First-principles data

formula & space group & case & method & Sommerfeld coefficient [mJ/(mol K²)] & experiment \\
\hline
Ti3ZnGa3Ge2 & P-62m & on the lattice of Sc3ZnGa3Ge2 & PBEsol+DMFT & 22.995 & - \\
beta-MoB & Cmcm & +0.8% biaxial strain in the (001) plane & PBEsol+DMFT & 2.428 & unstrained MoB (phase not stated): Sommerfeld coefficient 2.32 mJ/(mol K²) \\
HfTiSe₂Te₂ & P3m1, trigonal & ε_biax = +2% in the (0001) plane & PBEsol+DMFT & 2.784 & - \\
Hf₆FeGa₂ & P6̄2m, hexagonal & P = 8 GPa & PBEsol+DMFT & 23.877 & - \\
VW & Imma, orthorhombic & (001) slab, 4.3 Å thick & PBEsol+DMFT & 8.808 & - \\
Mo₂WGe₂ & P4/mbm, tetragonal & with the lattice vectors of Ti₂WGe₂ & PBEsol+DMFT & 11.770 & - \\
VSiTe & P4/nmm, tetragonal & two-dimensional structure, layer count 2 & PBEsol+DMFT & 6.909 & - \\
Mo₂CoPt & I4/mmm, tetragonal & - & PBEsol+DMFT & 10.588 & - \\
PtPd₂Ni₆ & C2/m, monoclinic & - & PBEsol+DMFT & 147.69 & - \\
Nb₃Tl & Pm3̄n, cubic & - & PBEsol+DMFT & 16.932 & - \\
Ru₂IrRhCo & C2/c, monoclinic & - & PBEsol+DMFT & 18.470 & - \\
thiospinel NiRh₂S₄ & - & - & PBEsol+DMFT & 10.717 & - \\